Within r2SCAN shifted to the HSE06 gap, Ba3Al2P4O16 [P-1, triclinic] is found to have an onset of direct absorption at 1 per μm of 7.79 eV, a computed onset above band gap of 0.88 eV, an onset of direct absorption at 10 per μm of 8.58 eV, a direct absorption at 589 nm of 0.00 per μm and an efficiency of an ideal solar cell 0.5 μm thick by direct absorption of 0.0 %.

Within r2SCAN shifted to the HSE06 gap, V2Nb2BaO11 [R-3m, rhombohedral] is found to have an onset of direct absorption at 1 per μm of 3.94 eV, a computed onset above band gap of 0.36 eV, an onset of direct absorption at 10 per μm of 4.34 eV, a direct absorption at 589 nm of 0.00 per μm and an efficiency of an ideal solar cell 0.5 μm thick by direct absorption of 0.2 %.

Within r2SCAN shifted to the HSE06 gap, Ag2CaF4 [Cmmm, orthorhombic] is found to have an onset of direct absorption at 1 per μm of 4.27 eV, a computed onset above band gap of 1.39 eV, an onset of direct absorption at 10 per μm of 4.94 eV, a direct absorption at 589 nm of 0.00 per μm and an efficiency of an ideal solar cell 0.5 μm thick by direct absorption of 0.1 %.

Al3O3N [R-3m, rhombohedral] was studied in r2SCAN shifted to the HSE06 gap, where its onset of direct absorption at 1 per μm equals 5.92 eV, its computed onset above band gap equals 0.06 eV, its onset of direct absorption at 10 per μm equals 7.51 eV, its direct absorption at 589 nm equals 0.00 per μm and its efficiency of an ideal solar cell 0.5 μm thick by direct absorption equals 0.0 %.

SrRa5O6 [C2/m, monoclinic] was studied in r2SCAN shifted to the HSE06 gap, where its onset of direct absorption at 1 per μm equals 3.62 eV, its computed onset above band gap equals 0.37 eV, its onset of direct absorption at 10 per μm equals 4.67 eV, its direct absorption at 589 nm equals 0.00 per μm and its efficiency of an ideal solar cell 0.5 μm thick by direct absorption equals 0.8 %.

Within r2SCAN+rVV10 shifted to the HSE06 gap, HfK2I2Br4 [I4/mmm, tetragonal] is found to have an onset of direct absorption at 1 per μm of 3.76 eV, a computed onset above band gap of 0.10 eV, an onset of direct absorption at 10 per μm of 3.99 eV, a direct absorption at 589 nm of 0.00 per μm and an efficiency of an ideal solar cell 0.5 μm thick by direct absorption of 0.4 %.

Within r2SCAN+U shifted to the HSE06 gap, MnP4O12 [P21/c] is found to have an onset of direct absorption at 1 per μm of 2.91 eV, a computed onset above band gap of 0.20 eV, an onset of direct absorption at 10 per μm of 3.85 eV, a direct absorption at 589 nm of 0.00 per μm and an efficiency of an ideal solar cell 0.5 μm thick by direct absorption of 5.7 %.

Within r2SCAN+rVV10 shifted to the HSE06 gap, C12H15ClN2O5 [P-1] is found to have an onset of direct absorption at 1 per μm of 4.39 eV, a computed onset above band gap of 0.05 eV, an onset of direct absorption at 10 per μm of 4.47 eV, a direct absorption at 589 nm of 0.00 per μm and an efficiency of an ideal solar cell 0.5 μm thick by direct absorption of 0.0 %.

Within r2SCAN shifted to the HSE06 gap, CoK2CsH6 [R-3, rhombohedral] is found to have an onset of direct absorption at 1 per μm of 4.52 eV, a computed onset above band gap of 0.25 eV, an onset of direct absorption at 10 per μm of 5.93 eV, a direct absorption at 589 nm of 0.00 per μm and an efficiency of an ideal solar cell 0.5 μm thick by direct absorption of 0.0 %.

Within r2SCAN shifted to the HSE06 gap, AlCeSrS4 [P2_1/m, monoclinic] is found to have an onset of direct absorption at 1 per μm of 2.92 eV, a computed onset above band gap of 0.31 eV, an onset of direct absorption at 10 per μm of 4.87 eV, a direct absorption at 589 nm of 0.00 per μm and an efficiency of an ideal solar cell 0.5 μm thick by direct absorption of 2.7 %.

CuKS [Pnma, orthorhombic] was studied in r2SCAN+rVV10 shifted to the HSE06 gap, where its onset of direct absorption at 1 per μm equals 2.98 eV, its computed onset above band gap equals 0.04 eV, its onset of direct absorption at 10 per μm equals 3.14 eV, its direct absorption at 589 nm equals 0.00 per μm and its efficiency of an ideal solar cell 0.5 μm thick by direct absorption equals 4.8 %.

KBiC2O6 [C2/c, monoclinic] was studied in r2SCAN shifted to the HSE06 gap with spin–orbit coupling, where its onset of direct absorption at 1 per μm equals 4.82 eV, its computed onset above band gap equals 0.08 eV, its onset of direct absorption at 10 per μm equals 4.89 eV, its direct absorption at 589 nm equals 0.00 per μm and its efficiency of an ideal solar cell 0.5 μm thick by direct absorption equals 0.0 %.

Within r2SCAN+rVV10 shifted to the HSE06 gap, C8H13NO3 [P-1, triclinic] is found to have an onset of direct absorption at 1 per μm of 5.71 eV, a computed onset above band gap of 0.18 eV, an onset of direct absorption at 10 per μm of 5.91 eV, a direct absorption at 589 nm of 0.00 per μm and an efficiency of an ideal solar cell 0.5 μm thick by direct absorption of 0.0 %.

Al2Cs2O3F2 [C2/m, monoclinic] was studied in r2SCAN shifted to the HSE06 gap, where its onset of direct absorption at 1 per μm equals 6.93 eV, its computed onset above band gap equals 0.94 eV, its onset of direct absorption at 10 per μm equals 7.71 eV, its direct absorption at 589 nm equals 0.00 per μm and its efficiency of an ideal solar cell 0.5 μm thick by direct absorption equals 0.0 %.

Ho(OH)2Cl [P21/m] was studied in r2SCAN+rVV10 shifted to the HSE06 gap (remark: 4f levels left out), where its onset of direct absorption at 1 per μm equals 7.04 eV, its computed onset above band gap equals 0.81 eV, its onset of direct absorption at 10 per μm equals 7.36 eV, its direct absorption at 589 nm equals 0.00 per μm and its efficiency of an ideal solar cell 0.5 μm thick by direct absorption equals 0.0 %.

K3Na3ZnF8 [R-3m] was studied in r2SCAN shifted to the HSE06 gap, where its onset of direct absorption at 1 per μm equals 8.12 eV, its computed onset above band gap equals 0.96 eV, its onset of direct absorption at 10 per μm equals 8.62 eV, its direct absorption at 589 nm equals 0.00 per μm and its efficiency of an ideal solar cell 0.5 μm thick by direct absorption equals 0.0 %.